First-principles data

Cs2TiO3 in Cmcm
functional: HSE06
unit cell volume (24 atoms): 566.2 Å³

HfTaNb4B8 in C2/m
functional: PET-MAD-S 1.6 (machine-learned potential)
unit cell volume: 297.4 Å³
number of formula units Z: 2

Mn5Nb2O12 in R-3
functional: PBE+U
unit cell volume (hexagonal axes): 660.6 Å³
number of formula units Z: 3

fcc Cu
functional: GFN1-xTB (tight binding)
unit cell volume: 55.84 Å³
number of atoms in the cell: 4

Li2ZnSnS4 in I-42m
functional: r²SCAN
unit cell volume (16 atoms): 338.0 Å³
volume per atom: 21.13 Å³

La-Pd-Au compound LaPdAu2 in R3m, #160
functional: HSE06
unit cell volume (hexagonal axes): 267.5 Å³
number of formula units Z: 3

BaYAgTe2S in Cmcm, #63
functional: r2SCAN+rVV10
unit cell volume (24 atoms): 696.0 Å³

Ca3MgS4 (calcium magnesium sulfide) in Cmmm, #65
functional: HSE06
unit cell volume: 347.9 Å³
number of atoms in the cell: 16
volume per atom: 21.74 Å³

BaSrO2 (barium strontium oxide) in P4/mmm, #123
functional: SevenNet-l3i5 (machine-learned potential)
unit cell volume: 80.24 Å³
number of formula units Z: 1

YZrN2 (yttrium zirconium nitride) in R-3m, #166
functional: optB86b-vdW
unit cell volume (hexagonal axes, Z = 3): 156.5 Å³

La2Si2P5H in P21, #4
functional: r²SCAN
unit cell volume: 824.0 Å³
number of formula units Z: 4

Nb2O5 in Pbam
functional: SevenNet-l3i5 (machine-learned potential)
remark: doubtful: it relaxed to a cell whose proportions differ from the given one's by over 8%
unit cell volume (14 atoms): 260.8 Å³

B20 RuGe
functional: HSE06
unit cell volume: 112.5 Å³
number of formula units Z: 4
volume per atom: 14.06 Å³

CsHg2InI4 (cesium mercury indium iodide) in P1, #1
functional: r2SCAN+rVV10
unit cell volume (8 atoms): 342.8 Å³

InGaN2 in P3m1
functional: LDA
unit cell volume (4 atoms): 52.89 Å³

Zn2SSe in P-4m2, #115
functional: optB88-vdW
unit cell volume: 175.8 Å³
number of formula units Z: 2

Bi3AsTe6 in R3m, #160
functional: HSE06+D3
unit cell volume (hexagonal axes, Z = 3): 919.5 Å³
volume per atom: 30.65 Å³

Ni9Fe4O15 in P3
functional: r2SCAN+U
unit cell volume (28 atoms): 270.5 Å³

InAlSb2 (indium aluminum antimonide) in P3m1, #156
functional: MACE-MPA-0 (machine-learned potential)
unit cell volume (4 atoms): 131.9 Å³
volume per atom: 32.96 Å³

In3GaAsSb3 in R3m, #160
functional: r²SCAN
unit cell volume (hexagonal axes): 766.5 Å³
number of atoms in the cell: 24
volume per atom: 31.94 Å³

CaP (calcium phosphide) in Fm-3m, #225
functional: PBE
unit cell volume: 200.2 Å³
number of formula units Z: 4
volume per atom: 25.03 Å³

BaLuO6Br in P312, #149
functional: MACE-MPA-0 (machine-learned potential)
unit cell volume (Z = 1): 145.0 Å³

Sc4Ag3 in I4/mmm
functional: r²SCAN
unit cell volume: 291.3 Å³
number of formula units Z: 2

Pb2SnTiO6 (lead tin titanium oxide) in P4/mmm, #123
functional: LDA
unit cell volume: 125.0 Å³
number of atoms in the cell: 10

Tl2PbNp3S8 (thallium lead neptunium sulfide) in R3m, #160
functional: r2SCAN+rVV10
unit cell volume (hexagonal axes): 1277 Å³
number of formula units Z: 3
volume per atom: 30.41 Å³

KCa3NbN4 in I41/a
functional: r2SCANh
unit cell volume (144 atoms): 2628 Å³

Si2N2O in Cmc21
functional: PBEsol+U
unit cell volume: 236.8 Å³
number of formula units Z: 4

Si in Ia-3, #206
functional: PET-MAD-S 1.6 (machine-learned potential)
unit cell volume (16 atoms): 293.7 Å³
volume per atom: 18.36 Å³

Sr4OSe3 in R-3m, #166
functional: SevenNet-l3i5 (machine-learned potential)
unit cell volume (hexagonal axes): 659.2 Å³
number of formula units Z: 3
volume per atom: 27.47 Å³

FrPbAt3 in R-3c, #167
functional: r2SCAN+rVV10
unit cell volume (hexagonal axes, Z = 6): 1555 Å³

NbIrSi (niobium iridium silicide) in Pnma, #62
functional: MACE-MPA-0 (machine-learned potential)
unit cell volume: 179.8 Å³
number of formula units Z: 4

Zr2PbC in P63/mmc
functional: r²SCAN
unit cell volume (Z = 2): 149.4 Å³